{"compound": "Li2BiIO5", "space_group": "No. 2", "method": "r2SCAN", "conventional cell volume (72 atoms) [Å³]": 969.1}
{"compound": "Ti2VSe6", "space_group": "No. 12", "method": "rVV10", "cell volume (Z = 2) [Å³]": 405.8}
{"compound": "WMo2S4Te2", "space_group": "No. 8", "method": "r2SCAN+D3(BJ)", "cell volume V [Å³]": 368.5, "number of atoms in the cell": 18, "volume per atom [Å³]": 20.47}
{"compound": "LiTiW3Si8N16", "space_group": "No. 160", "method": "r2SCAN", "conventional cell volume (hexagonal axes, Z = 3) [Å³]": 936.1}
{"compound": "Heusler Ru2MnGe", "method": "MACE-MPA-0 (a learned potential that was trained on PBE), at its own relaxed structure and not DFT's", "unit cell volume (16 atoms) [Å³]": 219.4}
{"compound": "Pt2B", "space_group": "P63/mmc", "method": "vdW-DF2", "unit cell volume (6 atoms) [Å³]": 85.86}
{"compound": "CrW3Sb8", "space_group": "P422", "method": "HSE06", "remark": "not the ground state; doubtful", "conventional cell volume (12 atoms) [Å³]": 254.6}
{"compound": "Nb4Rh4Ga2BiSb", "space_group": "No. 82", "method": "HSEsol", "volume of the unit cell (24 atoms) [Å³]": 436.8}
{"compound": "BaSc4Au3Sn", "space_group": "No. 129", "method": "r2SCAN", "cell volume V (Z = 2) [Å³]": 440.6}
{"compound": "SrMg3C8", "space_group": "No. 8", "method": "PET-OMat-S (machine-learned potential)", "unit-cell volume (Z = 2) [Å³]": 335.9}
{"compound": "Bi3ScSe3Te3", "space_group": "R3m", "method": "r2SCAN+rVV10", "unit cell volume (hexagonal axes) [Å³]": 923.9, "number of atoms in the cell": 30}
{"compound": "TiW3(PO4)6", "space_group": "P1", "method": "r2SCAN+U", "cell volume [Å³]": 469.2, "number of atoms in the cell": 34, "volume per atom [Å³]": 13.80}
{"compound": "Ta2Sn", "space_group": "No. 139", "method": "r2SCAN", "unit-cell volume [Å³]": 113.8, "number of formula units Z": 2}
{"compound": "TeO2", "space_group": "P212121", "method": "SevenNet-l3i5 (machine-learned potential)", "conventional cell volume [Å³]": 201.1, "number of atoms in the cell": 12}
{"compound": "L12 ZnPt3", "space_group": "No. 221", "method": "PBE", "volume of the conventional unit cell [Å³]": 60.52, "number of formula units Z": 1, "volume per atom [Å³]": 15.13}
{"compound": "Hf3WO8", "space_group": "No. 115", "method": "PET-OMat-S (machine-learned potential)", "volume of the unit cell [Å³]": 132.1, "number of formula units Z": 1}
{"compound": "CoNi2Al", "space_group": "No. 123", "method": "PBEsol", "volume of the unit cell (Z = 1) [Å³]": 43.69}
{"compound": "L12 VRh3", "method": "SevenNet-0 (machine-learned potential)", "unit cell volume [Å³]": 55.58, "number of formula units Z": 1}
{"compound": "Sr2RhAuC", "space_group": "No. 123", "method": "GAM", "unit cell volume (Z = 1) [Å³]": 122.4, "volume per atom [Å³]": 24.49}
{"compound": "CaNi2SnAs", "space_group": "No. 107", "method": "r2SCAN", "unit cell volume [Å³]": 181.7, "number of atoms in the cell": 10, "volume per atom [Å³]": 18.17}
{"compound": "HfRhNiCu", "space_group": "No. 47", "method": "OFR2", "unit-cell volume [Å³]": 54.37, "number of atoms in the cell": 4}
{"compound": "YbNbO4", "space_group": "I41/amd", "method": "PBEsol", "unit cell volume (24 atoms) [Å³]": 330.9}
{"compound": "CdZn5SeTe5", "space_group": "No. 156", "method": "Stillinger-Weber (force field)", "unit cell volume [Å³]": 338.6, "number of atoms in the cell": 12}
{"compound": "Zr3B2", "space_group": "No. 194", "method": "r2SCAN", "unit-cell volume (Z = 2) [Å³]": 157.8}
{"compound": "Rb2AgVSe4", "space_group": "Fddd", "method": "PBEsol", "unit-cell volume [Å³]": 1908, "number of atoms in the cell": 64, "volume per atom [Å³]": 29.81}
{"compound": "Y2HfP3", "space_group": "No. 139", "method": "PBEsol", "unit cell volume (Z = 2) [Å³]": 242.5}
{"compound": "KAl(SeO4)2", "space_group": "No. 147", "method": "r2SCAN", "conventional cell volume [Å³]": 169.7, "number of formula units Z": 1}
{"compound": "ScZrP", "space_group": "No. 189", "method": "r2SCAN", "conventional cell volume [Å³]": 164.1, "number of atoms in the cell": 9}
{"compound": "In3GaTe4", "space_group": "No. 6", "method": "r2SCAN+D3(BJ)", "volume of the unit cell (8 atoms) [Å³]": 275.6}
{"compound": "HgI2", "space_group": "No. 164", "method": "r2SCAN+D4", "cell volume V (3 atoms) [Å³]": 111.0, "volume per atom [Å³]": 37.01}
{"compound": "ZrTiCu", "space_group": "No. 129", "method": "PET-OMat-S (machine-learned potential)", "cell volume (Z = 2) [Å³]": 104.9}
{"compound": "LiSiBO4", "space_group": "No. 152", "method": "r2SCAN", "unit cell volume [Å³]": 208.3, "number of formula units Z": 3}